Computed values

DFT-r2SCAN predicts that Pr3Sb5O12 [I-43m, No. 217] has a shortest Sb–O bond length of 1.96 Å and a shortest Pr–O bond length of 2.36 Å.
r²SCAN+U+rVV10 predicts that Na3Li3CoBr8 [R-3m, No. 166] has a shortest Co–Br bond length of 2.64 Å, a shortest Li–Br bond length of 2.74 Å and a shortest Na–Br bond length of 2.89 Å.
DFT-r2SCAN gives half-Heusler ScAuSn [F-43m] a shortest Au–Sn bond length of 2.80 Å and a shortest Sc–Au bond length of 2.80 Å.
DFT-r2SCAN predicts that Ru2SiB2 [I4/mmm, No. 139] has a minimum B–B interatomic distance of 2.05 Å, a shortest Ru–B bond length of 2.19 Å and a shortest Ru–Si bond length of 2.50 Å.
DFT-r2SCAN predicts that Dy2GeO5 [C2/c] has a shortest Ge–O bond length of 1.73 Å and a shortest Dy–O bond length of 2.20 Å.
DFT-r2SCAN gives Co2RuInN [P4/mmm, No. 123] a shortest Co–N bond length of 1.93 Å, a shortest Ru–N bond length of 2.03 Å and a shortest Ru–In bond length of 2.73 Å.
r²SCAN+rVV10 gives Y8ZnTe4Se3 [R-3m, No. 166] a shortest Y–Zn bond length of 2.80 Å, a shortest Y–Se bond length of 2.86 Å and a shortest Y–Te bond length of 3.08 Å.
DFT-r2SCAN predicts that Ti4MoTe4 [I4/m, No. 87] has a minimum Ti–Ti interatomic distance of 2.79 Å, a shortest Ti–Mo bond length of 2.83 Å and a shortest Ti–Te bond length of 2.85 Å.
DFT-r2SCAN gives RuRhAl2 [P4/mmm] a shortest Ru–Al bond length of 2.56 Å and a shortest Rh–Al bond length of 2.60 Å.
DFT-r2SCAN gives TiV3Ru4 [Pmmm, No. 47] a shortest V–Ru bond length of 2.58 Å and a shortest Ti–Ru bond length of 2.61 Å.
DFT-r2SCAN gives Ga2O(PO4) [P-1] a shortest P–O bond length of 1.51 Å and a shortest Ga–O bond length of 1.86 Å.
DFT-r2SCAN gives LaZnIn2 [Cmcm, No. 63] a shortest Zn–In bond length of 2.67 Å, a minimum In–In interatomic distance of 2.78 Å and a shortest La–Zn bond length of 3.31 Å.
r²SCAN+rVV10 gives Mg2CdZn2Te5 [I-4m2, No. 119] a shortest Zn–Te bond length of 2.66 Å, a shortest Mg–Te bond length of 2.77 Å and a shortest Cd–Te bond length of 2.81 Å.
DFT-r2SCAN predicts that LaPu4S5 [C2/m, No. 12] has a shortest Pu–S bond length of 2.81 Å and a shortest La–S bond length of 2.91 Å.
r²SCAN+rVV10 gives Ag2Sb3Te3Se2 [I4/mmm, No. 139] a shortest Sb–Se bond length of 2.60 Å, a shortest Ag–Se bond length of 2.68 Å and a shortest Sb–Te bond length of 3.11 Å.
r²SCAN+rVV10 predicts that Bi5Se5S2 [C2/m, No. 12] has a shortest Bi–S bond length of 2.74 Å and a shortest Bi–Se bond length of 2.83 Å.
DFT-r2SCAN gives Ta6IrSb [Pm-3, No. 200] a minimum Ta–Ta interatomic distance of 2.56 Å, a shortest Ta–Ir bond length of 2.90 Å and a shortest Ta–Sb bond length of 2.92 Å.
DFT-r2SCAN predicts that AcP3O9 [C222_1, No. 20] has a shortest P–O bond length of 1.48 Å and a shortest Ac–O bond length of 2.51 Å.
DFT-r2SCAN predicts that Sc4CoRh2Au [R-3m] has a shortest Sc–Co bond length of 2.72 Å, a shortest Sc–Rh bond length of 2.72 Å and a shortest Sc–Au bond length of 2.84 Å.
DFT-r2SCAN gives Ca2Pd2Ga3 [C2/m, No. 12] a shortest Pd–Ga bond length of 2.54 Å and a shortest Ca–Pd bond length of 2.91 Å.
r²SCAN+rVV10 predicts that NaHgBr3 [P-1, No. 2] has a shortest Hg–Br bond length of 2.54 Å and a shortest Na–Br bond length of 2.86 Å.
DFT-r2SCAN gives LaPdCrO6 [P-31c, No. 163] a shortest Cr–O bond length of 1.86 Å, a shortest Pd–O bond length of 1.97 Å and a shortest La–O bond length of 2.44 Å.
r²SCAN+rVV10 gives Cs4Ag2SbP [Amm2] a shortest Ag–P bond length of 2.43 Å, a shortest Ag–Sb bond length of 2.69 Å, a shortest Cs–P bond length of 3.68 Å and a shortest Cs–Ag bond length of 3.70 Å.
DFT-r2SCAN gives RbInSnF6 [P312, No. 149] a shortest In–F bond length of 2.09 Å, a shortest Sn–F bond length of 2.39 Å and a shortest Rb–F bond length of 2.85 Å.
r²SCAN+U gives Sr2MnNbO6 [I4/m, No. 87] a shortest Mn–O bond length of 1.92 Å, a shortest Nb–O bond length of 1.97 Å and a shortest Sr–O bond length of 2.65 Å.
DFT-r2SCAN gives ZrCo6Zn5 [Cmmm] a shortest Co–Zn bond length of 2.44 Å and a shortest Zr–Co bond length of 2.58 Å.
DFT-r2SCAN gives BaZnP2O7 [P-1, No. 2] a shortest P–O bond length of 1.49 Å, a shortest Zn–O bond length of 1.96 Å and a shortest Ba–O bond length of 2.70 Å.
r²SCAN+rVV10 predicts that Ca2Sc2Bi2S [I4/mmm, No. 139] has a shortest Sc–S bond length of 2.42 Å, a shortest Ca–S bond length of 2.78 Å and a shortest Ca–Bi bond length of 3.22 Å.
r²SCAN+rVV10 predicts that AuAlSe2 [P21/m] has a shortest Al–Se bond length of 2.34 Å and a shortest Au–Se bond length of 2.54 Å.
DFT-r2SCAN predicts that BaSrMg [Pnma] has a shortest Sr–Mg bond length of 3.65 Å and a shortest Ba–Mg bond length of 3.73 Å.
DFT-r2SCAN predicts that Ni14GaSb [P4/mmm, No. 123] has a minimum Ni–Ni interatomic distance of 2.43 Å, a shortest Ni–Ga bond length of 2.52 Å and a shortest Ni–Sb bond length of 2.52 Å.
DFT-r2SCAN gives Ba2CmTaO6 [R-3] a shortest Ta–O bond length of 2.00 Å, a closest curium–oxygen separation of 2.32 Å and a shortest Ba–O bond length of 2.75 Å.